DFT results

crystal & symmetry & method & result \\
\hline
As$_2$GaIn$_2$Sb & #107 & PET-MAD-S 1.6 (machine-learned potential) & unit cell volume (Z = 2) 282.4 Å³ \\
zinc-blende mercury telluride & - & rVV10 & cell volume V (8 atoms) 297.4 Å³; volume per atom 37.18 Å³ \\
FeGe$_2$ScZr & #12 & r2SCAN & unit cell volume (20 atoms) 345.8 Å³ \\
Hg2In4Pb3 & P-3m1 & r2SCAN & volume of the conventional unit cell 251.5 Å³; number of formula units Z 1 \\
GeInTe$_3$ & #148 & r2SCAN+rVV10 & cell volume (hexagonal axes) 954.3 Å³; number of formula units Z 6 \\
AlBiGaSb & #24 & PBE & unit cell volume 507.8 Å³; number of atoms in the cell 16 \\
LiBC4As4 & P-43m & PET-OMat-S (machine-learned potential) & volume of the conventional unit cell (10 atoms) 310.3 Å³ \\
AgInSc & #38 & HSE06 & cell volume V 126.7 Å³; number of formula units Z 2 \\
AgIn$_3$Sm$_2$ & #156 & r2SCAN & cell volume 154.3 Å³; number of formula units Z 1 \\
Sr6AgMg & Fmmm & r2SCAN & unit cell volume 1421 Å³; number of formula units Z 4; volume per atom 44.41 Å³ \\
Cd$_2$HgS$_2$Se & #156 & MS2 & unit cell volume (6 atoms) 159.5 Å³; volume per atom 26.59 Å³ \\
Ta2SiGe & P2/m & HSE06 & conventional cell volume (4 atoms) 64.53 Å³ \\
Br$_4$HgPbTl$_2$ & #12 & r2SCAN & cell volume 552.5 Å³; number of atoms in the cell 16 \\
ScAlSe2Te & R3m & PBE+D3(BJ) & volume of the conventional unit cell (hexagonal axes) 360.9 Å³; number of atoms in the cell 15 \\
AlCd$_8$ & #139 & PET-OMat-S (machine-learned potential) & volume of the conventional unit cell (18 atoms) 400.8 Å³ \\
Al$_2$Pa & #191 & r2SCAN & volume of the unit cell 60.45 Å³; number of atoms in the cell 3; volume per atom 20.15 Å³ \\